r²SCAN+U predicts that Tl₂GaNp₃O₁₂ (P1̄) has an electrons per atom (filled shells, Tl 6s) of 1.9, a band centre from the valence band top (filled shells, Tl 6s) of -3.05 eV, an electrons per atom (filled shells, Tl 6p) of 0.4, a band centre from the valence band top (filled shells, Tl 6p) of -2.54 eV, an electrons per atom (filled shells, Ga 4s) of 0.5 and a band centre from the valence band top (filled shells, Ga 4s) of -6.91 eV.
r2SCAN predicts that Cu2RuGa (P4/mmm) has an electrons per atom (filled shells, Cu 3d) of 9.7, a band centre from the Fermi level (filled shells, Cu 3d) of -3.02 eV, an electrons per atom (filled shells, Ru 4d) of 7.6, a band centre from the Fermi level (filled shells, Ru 4d) of -2.50 eV, an electrons per atom (filled shells, Ga 4s) of 1.2 and a band centre from the Fermi level (filled shells, Ga 4s) of -7.45 eV.
r²SCAN+rVV10 gives La₂CoZnSb (P4/mmm) an electrons per atom (filled shells, Zn 3d) of 10, a band centre from the Fermi level (filled shells, Zn 3d) of -6.84 eV, an electrons per atom (filled shells, Sb 5s) of 1.6, a band centre from the Fermi level (filled shells, Sb 5s) of -8.86 eV, an electrons per atom (filled shells, Sb 5p) of 3.9 and a band centre from the Fermi level (filled shells, Sb 5p) of -1.97 eV.
r2SCAN gives Mn₂Pd₃Ag (P4/mmm) an electrons per atom (filled shells, Mn 3d) of 5.4, a band centre from the Fermi level (filled shells, Mn 3d) of -3.26 eV, an electrons per atom (filled shells, Pd 4d) of 9.4, a band centre from the Fermi level (filled shells, Pd 4d) of -2.86 eV, an electrons per atom (filled shells, Ag 4d) of 9.9 and a band centre from the Fermi level (filled shells, Ag 4d) of -4.28 eV.
r²SCAN+U+rVV10 predicts that LiPbCu2Cl6 (C2) has an electrons per atom (filled shells, Pb 6s) of 2.0, a band centre from the valence band top (filled shells, Pb 6s) of -6.76 eV, an electrons per atom (filled shells, Pb 6p) of 1.2, an electrons per atom (filled shells, Cu 3d) of 9.6, a band centre from the valence band top (filled shells, Cu 3d) of -2.54 eV and an electrons per atom (filled shells, Cl 3p) of 5.6.
r²SCAN+U gives MgV₂O₄ (Pbcm) an electrons per atom (filled shells, V 3d) of 3.2, a band centre from the valence band top (filled shells, V 3d) of -2.48 eV, an electrons per atom (filled shells, O 2p) of 5.1 and a band centre from the valence band top (filled shells, O 2p) of -4.41 eV.
r2SCAN predicts that La₂CuAl₃ (Fmmm) has an electrons per atom (filled shells, La 5d) of 2.2, a band centre from the Fermi level (filled shells, La 5d) of -1.77 eV, an electrons per atom (filled shells, La 4f) of 0.1, a band centre from the Fermi level (filled shells, La 4f) of -1.32 eV, an electrons per atom (filled shells, Cu 3d) of 9.7 and a band centre from the Fermi level (filled shells, Cu 3d) of -2.90 eV.
r2SCAN predicts that Ni₁₅Al₄Ge (P4/mmm) has an electrons per atom (filled shells, Ni 3d) of 8.9, a band centre from the Fermi level (filled shells, Ni 3d) of -2.07 eV, an electrons per atom (filled shells, Al 3p) of 2.4, a band centre from the Fermi level (filled shells, Al 3p) of -4.37 eV, an electrons per atom (filled shells, Ge 4s) of 1.5 and a band centre from the Fermi level (filled shells, Ge 4s) of -9.71 eV.
r2SCAN gives Hf₃Zr₃CoAl₂ (P6̄2m) an electrons per atom (filled shells, Hf 5d) of 3.0, a band centre from the Fermi level (filled shells, Hf 5d) of -1.66 eV, an electrons per atom (filled shells, Zr 4d) of 3.1, a band centre from the Fermi level (filled shells, Zr 4d) of -1.39 eV, an electrons per atom (filled shells, Co 3d) of 7.9 and a band centre from the Fermi level (filled shells, Co 3d) of -2.05 eV.
r2SCAN gives V₁₂AlAs₃ (Pmmm) an electrons per atom (filled shells, As 4p) of 3.8 and a band centre from the Fermi level (filled shells, As 4p) of -4.79 eV.
r2SCAN gives edenharterite TlPbAs₃S₆ an electrons per atom (filled shells, Tl 6s) of 1.9, a band centre from the valence band top (filled shells, Tl 6s) of -4.07 eV, an electrons per atom (filled shells, Tl 6p) of 0.9, an electrons per atom (filled shells, Pb 6s) of 1.9, a band centre from the valence band top (filled shells, Pb 6s) of -6.67 eV and an electrons per atom (filled shells, Pb 6p) of 1.5.
r²SCAN+rVV10 gives MnCrS4 (P2/m) an electrons per atom (filled shells, Mn 3d) of 5.3, a band centre from the Fermi level (filled shells, Mn 3d) of -3.42 eV, an electrons per atom (filled shells, Cr 3d) of 4.8, a band centre from the Fermi level (filled shells, Cr 3d) of -2.30 eV, an electrons per atom (filled shells, S 3p) of 4.5 and a band centre from the Fermi level (filled shells, S 3p) of -3.04 eV.
r2SCAN gives Sc₃CSeF (P2₁/m) an electrons per atom (filled shells, Sc 3d) of 1.6, a band centre from the Fermi level (filled shells, Sc 3d) of -2.81 eV, an electrons per atom (filled shells, C 2p) of 3.5, a band centre from the Fermi level (filled shells, C 2p) of -2.63 eV, an electrons per atom (filled shells, Se 4p) of 4.8 and a band centre from the Fermi level (filled shells, Se 4p) of -4.38 eV.
r2SCAN gives Y9InSi3S21 (R3) an electrons per atom (filled shells, Y 4d) of 1.7, an electrons per atom (filled shells, In 5s) of 0.8, a band centre from the valence band top (filled shells, In 5s) of -6.82 eV, an electrons per atom (filled shells, In 5p) of 1.6, an electrons per atom (filled shells, Si 3p) of 2.2 and an electrons per atom (filled shells, S 3p) of 4.7.
r2SCAN gives Ti₅TaN₆ (C2/m) an electrons per atom (filled shells, Ti 3d) of 2.5, a band centre from the Fermi level (filled shells, Ti 3d) of -4.02 eV, an electrons per atom (filled shells, Ta 5d) of 3.1, a band centre from the Fermi level (filled shells, Ta 5d) of -5.07 eV, an electrons per atom (filled shells, N 2p) of 4.2 and a band centre from the Fermi level (filled shells, N 2p) of -5.84 eV.
r²SCAN+U gives MgVSi2O6 (C2/c) an electrons per atom (filled shells, V 3d) of 3.5, a band centre from the valence band top (filled shells, V 3d) of -0.88 eV, an electrons per atom (filled shells, Si 3p) of 0.9, a band centre from the valence band top (filled shells, Si 3p) of -7.69 eV, an electrons per atom (filled shells, O 2p) of 5.2 and a band centre from the valence band top (filled shells, O 2p) of -5.95 eV.
r²SCAN+U gives Li₃Fe(CO₃)(PO₄) (P2₁/m) an electrons per atom (filled shells, Fe 3d) of 6.2, a band centre from the valence band top (filled shells, Fe 3d) of -3.19 eV, an electrons per atom (filled shells, C 2p) of 1.4, a band centre from the valence band top (filled shells, C 2p) of -7.37 eV, an electrons per atom (filled shells, P 3p) of 1.1 and a band centre from the valence band top (filled shells, P 3p) of -6.94 eV.
r2SCAN gives MoCrB2 (I-4m2) an electrons per atom (filled shells, Mo 4d) of 5.1, a band centre from the Fermi level (filled shells, Mo 4d) of -3.84 eV, an electrons per atom (filled shells, Cr 3d) of 5.1, a band centre from the Fermi level (filled shells, Cr 3d) of -2.65 eV, an electrons per atom (filled shells, B 2p) of 2.5 and a band centre from the Fermi level (filled shells, B 2p) of -5.23 eV.
r2SCAN gives Ti₄GaSb (P4/mcc) an electrons per atom (filled shells, Ti 3d) of 2.9, a band centre from the Fermi level (filled shells, Ti 3d) of -1.13 eV, an electrons per atom (filled shells, Ga 4s) of 1.2, a band centre from the Fermi level (filled shells, Ga 4s) of -6.66 eV, an electrons per atom (filled shells, Ga 4p) of 2.7 and a band centre from the Fermi level (filled shells, Ga 4p) of -2.43 eV.
r2SCAN predicts that La₂Pd₃AuGe₄ (P4̄m2) has an electrons per atom (filled shells, Au 5d) of 9.5, a band centre from the Fermi level (filled shells, Au 5d) of -5.13 eV, an electrons per atom (filled shells, Ge 4s) of 1.4, a band centre from the Fermi level (filled shells, Ge 4s) of -8.76 eV, an electrons per atom (filled shells, Ge 4p) of 2.8 and a band centre from the Fermi level (filled shells, Ge 4p) of -3.12 eV.
r2SCAN predicts that ordered Ga₀.₅Al₀.₅ (P1̄) has an electrons per atom (filled shells, Ga 4s) of 1.2, a band centre from the Fermi level (filled shells, Ga 4s) of -5.56 eV, an electrons per atom (filled shells, Ga 4p) of 2.0, a band centre from the Fermi level (filled shells, Ga 4p) of -4.52 eV, an electrons per atom (filled shells, Al 3p) of 1.9 and a band centre from the Fermi level (filled shells, Al 3p) of -4.84 eV.
r²SCAN+U gives MnFeSiO4 (Pnma) an electrons per atom (filled shells, Mn 3d) of 5.2, a band centre from the valence band top (filled shells, Mn 3d) of -2.45 eV, an electrons per atom (filled shells, Fe 3d) of 6.2, a band centre from the valence band top (filled shells, Fe 3d) of -3.45 eV, an electrons per atom (filled shells, Si 3p) of 0.9 and a band centre from the valence band top (filled shells, Si 3p) of -5.99 eV.
r²SCAN+U+rVV10 predicts that VF₃·3H₂O (R3m) has an electrons per atom (filled shells, V 3d) of 3.0, a band centre from the valence band top (filled shells, V 3d) of -2.05 eV, an electrons per atom (filled shells, O 2p) of 5.0, a band centre from the valence band top (filled shells, O 2p) of -5.29 eV, an electrons per atom (filled shells, H 1s) of 0.3 and a band centre from the valence band top (filled shells, H 1s) of -8.41 eV.
r²SCAN+rVV10 predicts that K₃Y₃PuSe₈ (R3̄m) has an electrons per atom (filled shells, K 3p) of 6.0, a band centre from the valence band top (filled shells, K 3p) of -13.32 eV, an electrons per atom (filled shells, Y 4d) of 1.7, an electrons per atom (filled shells, Pu 6d) of 2.4, an electrons per atom (filled shells, Pu 5f) of 5.1 and a band centre from the valence band top (filled shells, Pu 5f) of -1.37 eV.
r2SCAN predicts that Na₂S₄O₆·2H₂O (C2) has an electrons per atom (filled shells, H 1s) of 0.3, a band centre from the valence band top (filled shells, H 1s) of -7.22 eV, an electrons per atom (filled shells, S 3p) of 2.7, a band centre from the valence band top (filled shells, S 3p) of -3.45 eV, an electrons per atom (filled shells, O 2p) of 4.9 and a band centre from the valence band top (filled shells, O 2p) of -3.51 eV.
r2SCAN gives CaPt₄In (F4̄3m) an electrons per atom (filled shells, Pt 5d) of 9.0, a band centre from the Fermi level (filled shells, Pt 5d) of -3.21 eV, an electrons per atom (filled shells, In 5s) of 1.5, a band centre from the Fermi level (filled shells, In 5s) of -5.01 eV, an electrons per atom (filled shells, In 5p) of 1.9 and a band centre from the Fermi level (filled shells, In 5p) of -4.01 eV.
r²SCAN+rVV10 predicts that NH₄BH₄ (Pma2) has an electrons per atom (filled shells, N 2p) of 4.2, a band centre from the valence band top (filled shells, N 2p) of -7.63 eV, an electrons per atom (filled shells, H 1s) of 0.7, a band centre from the valence band top (filled shells, H 1s) of -4.04 eV, an electrons per atom (filled shells, B 2p) of 2.9 and a band centre from the valence band top (filled shells, B 2p) of -1.05 eV.
r²SCAN+U predicts that Sr₇Mn₄O₁₂ (P2₁/c) has an electrons per atom (filled shells, Mn 3d) of 5.1, a band centre from the valence band top (filled shells, Mn 3d) of -3.59 eV, an electrons per atom (filled shells, O 2p) of 5.2 and a band centre from the valence band top (filled shells, O 2p) of -2.73 eV.
r²SCAN+rVV10 gives Pa₂O₂SeS₂ (R3̄m) an electrons per atom (filled shells, Pa 6d) of 2.0, a band centre from the valence band top (filled shells, Pa 6d) of -4.24 eV, an electrons per atom (filled shells, Pa 5f) of 1.6, a band centre from the valence band top (filled shells, Pa 5f) of -2.63 eV, an electrons per atom (filled shells, O 2p) of 4.5 and a band centre from the valence band top (filled shells, O 2p) of -4.82 eV.
r²SCAN+U gives Co₂P₅O₁₅ (P2/c) an electrons per atom (filled shells, Co 3d) of 6.9, a band centre from the Fermi level (filled shells, Co 3d) of -4.00 eV, an electrons per atom (filled shells, P 3p) of 1.1, a band centre from the Fermi level (filled shells, P 3p) of -6.55 eV, an electrons per atom (filled shells, O 2p) of 4.9 and a band centre from the Fermi level (filled shells, O 2p) of -3.95 eV.
r2SCAN predicts that Pd₄AuBi (C2/m) has an electrons per atom (filled shells, Bi 6p) of 3.0 and a band centre from the Fermi level (filled shells, Bi 6p) of -4.50 eV.
r²SCAN+rVV10 predicts that ScIrCl₆ (C2) has an electrons per atom (filled shells, Sc 3d) of 1.5, an electrons per atom (filled shells, Ir 5d) of 7.4, a band centre from the valence band top (filled shells, Ir 5d) of -2.28 eV, an electrons per atom (filled shells, Cl 3p) of 5.3 and a band centre from the valence band top (filled shells, Cl 3p) of -3.23 eV.